Calculated properties

r2SCAN run on KSeO2F (P21/m) finished: heat of formation = -1.65 eV/atom